DFT results

When Os1 P4 Ru1 (P2₁/c, no. 14) is calculated with PBEsol, the unit cell volume is 173.1 Å³, the number of formula units Z is 2 and the volume per atom is 14.42 Å³.
When Li3 Se2 Ta1 Te2 (Cmm2, no. 35) is calculated with r2SCAN, the unit cell volume is 535.8 Å³ and the number of formula units Z is 2.
We ran r2SCAN on NbIr (Cmmm) and found that its unit cell volume (Z = 4) is 127.6 Å³ and its volume per atom is 15.94 Å³.
When Br6 Hg3 Se2 Zr1 (P2₁/c, no. 14) is calculated with HSE06, the unit cell volume (Z = 2) is 774.8 Å³.
We ran MACE-MPA-0 (machine-learned potential) on orthorhombic CaCl2 (Pnnm) (remark: doubtful) and found that its unit cell volume (Z = 2) is 175.5 Å³.
When KV5Se8 (Cm) is calculated with r2SCAN+rVV10, the unit cell volume is 581.8 Å³ and the number of atoms in the cell is 28.
We ran r2SCAN on double perovskite La₂CoFeO₆ (P2₁/c, no. 14) and found that its unit cell volume (20 atoms) is 231.8 Å³.
When C2 O6 Pb1 Pd1 (P1̄, no. 2) is calculated with r2SCAN, the unit cell volume is 132.7 Å³, the number of formula units Z is 1 and the volume per atom is 13.27 Å³.
We ran vdW-DF-cx on Lu1 O3 Y1 (I4/mcm, no. 140) and found that its unit cell volume (Z = 4) is 274.2 Å³.
We ran r2SCAN+rVV10 on Li1 P1 Sr1 (Pnma, no. 62) and found that its unit cell volume (12 atoms) is 257.2 Å³.
We ran SevenNet-l3i5 (machine-learned potential) on O6 Pb1 Sc2 Zn1 (P6̄m2, no. 187) and found that its unit cell volume is 130.0 Å³ and its number of atoms in the cell is 10.
When NaBeP (P63/mmc) is calculated with MACE-MPA-0 (machine-learned potential), the unit cell volume is 101.8 Å³ and the number of atoms in the cell is 6.